First-principles data

r²SCAN+rVV10 gives Ag<sub>2</sub>Br<sub>7</sub>Cs<sub>2</sub>Tl (No. 139) a Cs 5p orbital occupancy per atom of 6.0, an occupied Cs 5p band centre relative to E<sub>F</sub> of -7.26 eV, a Tl 6s orbital occupancy per atom of 2.0, an occupied Tl 6s band centre relative to E<sub>F</sub> of -3.88 eV, a Tl 6p orbital occupancy per atom of 0.7 and an Ag 4d orbital occupancy per atom of 9.6.
r²SCAN+rVV10 gives C<sub>12</sub>H<sub>12</sub>N<sub>4</sub>S<sub>2</sub> (No. 2) a S 3p orbital occupancy per atom of 4.4 and a centre of gravity of the occupied S 3p states with respect to the top of the valence band of -1.48 eV.
DFT (r2SCAN) gives InOSc<sub>3</sub> (No. 74) a Sc 3d orbital occupancy per atom of 1.8, an occupied Sc 3d band centre relative to E<sub>F</sub> of -1.82 eV, an In 5s orbital occupancy per atom of 1.2, an occupied In 5s band centre relative to E<sub>F</sub> of -6.04 eV, an In 5p orbital occupancy per atom of 2.7 and an occupied In 5p band centre relative to E<sub>F</sub> of -2.17 eV.
DFT (r2SCAN) predicts that Sc2Mg2InGa (P-6m2) has a Ga 4s orbital occupancy per atom of 1.4, an occupied Ga 4s band centre relative to E<sub>F</sub> of -6.22 eV, a Ga 4p orbital occupancy per atom of 3.2 and an occupied Ga 4p band centre relative to E<sub>F</sub> of -1.91 eV.
DFT (r2SCAN) gives As<sub>2</sub>NbNiSr (No. 119) a Nb 4d orbital occupancy per atom of 4.5, an occupied Nb 4d band centre relative to E<sub>F</sub> of -2.96 eV, a Ni 3d orbital occupancy per atom of 8.9, an occupied Ni 3d band centre relative to E<sub>F</sub> of -1.91 eV, an As 4s orbital occupancy per atom of 1.6 and an occupied As 4s band centre relative to E<sub>F</sub> of -11.75 eV.
DFT (r2SCAN) gives LaNaO<sub>8</sub>Se<sub>2</sub> (No. 2) an O 2p orbital occupancy per atom of 4.8 and a centre of gravity of the occupied O 2p states with respect to the top of the valence band of -2.06 eV.
DFT (r2SCAN) gives Al<sub>2</sub>Sc (No. 65) a Sc 3d orbital occupancy per atom of 2.1, an occupied Sc 3d band centre relative to E<sub>F</sub> of -1.69 eV, an Al 3p orbital occupancy per atom of 2.2 and an occupied Al 3p band centre relative to E<sub>F</sub> of -3.06 eV.
DFT (r2SCAN) predicts that CaO<sub>9</sub>Ra<sub>3</sub>Ta<sub>2</sub> (No. 164) has a Ta 5d orbital occupancy per atom of 2.4, a centre of gravity of the occupied Ta 5d states with respect to the top of the valence band of -3.05 eV, an O 2p orbital occupancy per atom of 5.1 and a centre of gravity of the occupied O 2p states with respect to the top of the valence band of -1.68 eV.
DFT (r2SCAN) predicts that AcGeO<sub>6</sub>Sb (No. 163) has an O 2p orbital occupancy per atom of 5.0 and a centre of gravity of the occupied O 2p states with respect to the top of the valence band of -1.92 eV.
r²SCAN+rVV10 predicts that BiLaNa<sub>2</sub>Se<sub>4</sub> (No. 10) has a La 5d orbital occupancy per atom of 1.8, a La 4f orbital occupancy per atom of 0.2, a centre of gravity of the occupied La 4f states with respect to the top of the valence band of -0.95 eV, a Bi 6s orbital occupancy per atom of 2.0, a centre of gravity of the occupied Bi 6s states with respect to the top of the valence band of -9.86 eV and a Bi 6p orbital occupancy per atom of 2.2.
r²SCAN+U+rVV10 gives MnF5 (Pbcm) a Mn 3d orbital occupancy per atom of 4.5, a centre of gravity of the occupied Mn 3d states with respect to the top of the valence band of -4.29 eV, a F 2p orbital occupancy per atom of 5.4 and a centre of gravity of the occupied F 2p states with respect to the top of the valence band of -2.44 eV.
DFT (r2SCAN) predicts that Sc5AlSb2 (I4/mcm) has a Sc 3d orbital occupancy per atom of 1.9, an occupied Sc 3d band centre relative to E<sub>F</sub> of -1.57 eV, an Al 3p orbital occupancy per atom of 2.7, an occupied Al 3p band centre relative to E<sub>F</sub> of -2.05 eV, a Sb 5s orbital occupancy per atom of 1.5 and an occupied Sb 5s band centre relative to E<sub>F</sub> of -10.15 eV.
DFT (r2SCAN) gives Ga<sub>2</sub>In<sub>2</sub>Pd<sub>3</sub> (No. 71) a Ga 4s orbital occupancy per atom of 1.1, an occupied Ga 4s band centre relative to E<sub>F</sub> of -6.78 eV, a Ga 4p orbital occupancy per atom of 2.0 and an occupied Ga 4p band centre relative to E<sub>F</sub> of -3.76 eV.
DFT (r2SCAN) gives Hf<sub>6</sub>In<sub>2</sub>N (No. 164) a N 2p orbital occupancy per atom of 4.1 and an occupied N 2p band centre relative to E<sub>F</sub> of -5.44 eV.
r²SCAN+rVV10 predicts that C<sub>9</sub>H<sub>6</sub>N<sub>2</sub>O<sub>5</sub> (No. 2) has a N 2p orbital occupancy per atom of 3.6 and a centre of gravity of the occupied N 2p states with respect to the top of the valence band of -5.75 eV.
DFT (r2SCAN) gives CoIO<sub>6</sub>Rh (No. 163) a Co 3d orbital occupancy per atom of 7.2, a centre of gravity of the occupied Co 3d states with respect to the top of the valence band of -2.17 eV, a Rh 4d orbital occupancy per atom of 7.2, a centre of gravity of the occupied Rh 4d states with respect to the top of the valence band of -2.54 eV, an I 5p orbital occupancy per atom of 1.5 and a centre of gravity of the occupied I 5p states with respect to the top of the valence band of -7.90 eV.
r²SCAN+rVV10 gives AcITl (No. 166) an I 5p orbital occupancy per atom of 5.2 and a centre of gravity of the occupied I 5p states with respect to the top of the valence band of -4.10 eV.
r²SCAN+rVV10 gives Ba<sub>2</sub>Bi<sub>5</sub>Ge (No. 107) a Ba 5p orbital occupancy per atom of 6.0, an occupied Ba 5p band centre relative to E<sub>F</sub> of -14.06 eV, a Ge 4s orbital occupancy per atom of 1.8, an occupied Ge 4s band centre relative to E<sub>F</sub> of -7.71 eV, a Ge 4p orbital occupancy per atom of 2.6 and an occupied Ge 4p band centre relative to E<sub>F</sub> of -2.62 eV.
DFT (r2SCAN) predicts that B<sub>3</sub>InO<sub>9</sub>Sr<sub>3</sub> (No. 148) has an O 2p orbital occupancy per atom of 5.0 and a centre of gravity of the occupied O 2p states with respect to the top of the valence band of -2.34 eV.
DFT (r2SCAN) gives La<sub>2</sub>LiPt<sub>4</sub>Si<sub>3</sub> (No. 115) a La 5d orbital occupancy per atom of 2.2, an occupied La 5d band centre relative to E<sub>F</sub> of -2.86 eV, a La 4f orbital occupancy per atom of 0.2, an occupied La 4f band centre relative to E<sub>F</sub> of -2.31 eV, a Pt 5d orbital occupancy per atom of 9.0 and an occupied Pt 5d band centre relative to E<sub>F</sub> of -3.91 eV.
DFT (r2SCAN) gives Yb2Cu4As3 (P-62m) an Yb 5d orbital occupancy per atom of 2.1, an Yb 4f orbital occupancy per atom of 13.7, an occupied Yb 4f band centre relative to E<sub>F</sub> of -0.31 eV, a Cu 3d orbital occupancy per atom of 9.7, an occupied Cu 3d band centre relative to E<sub>F</sub> of -3.29 eV and an As 4s orbital occupancy per atom of 1.5.
DFT (r2SCAN) predicts that CuRhSr (No. 74) has a Rh 4d orbital occupancy per atom of 8.8, an occupied Rh 4d band centre relative to E<sub>F</sub> of -1.91 eV, a Cu 3d orbital occupancy per atom of 9.8 and an occupied Cu 3d band centre relative to E<sub>F</sub> of -2.96 eV.
r²SCAN+rVV10 predicts that H<sub>4</sub>I<sub>3</sub>InN (No. 25) has an In 5p orbital occupancy per atom of 1.1, an occupied In 5p band centre relative to E<sub>F</sub> of -3.89 eV, an I 5p orbital occupancy per atom of 5.4 and an occupied I 5p band centre relative to E<sub>F</sub> of -2.84 eV.
r²SCAN+rVV10 gives CsMgBiPo3 (P21/m) a Cs 5p orbital occupancy per atom of 6.0, a centre of gravity of the occupied Cs 5p states with respect to the top of the valence band of -8.64 eV, a Bi 6s orbital occupancy per atom of 2.0, a centre of gravity of the occupied Bi 6s states with respect to the top of the valence band of -10.25 eV, a Bi 6p orbital occupancy per atom of 2.6 and a centre of gravity of the occupied Bi 6p states with respect to the top of the valence band of -2.72 eV.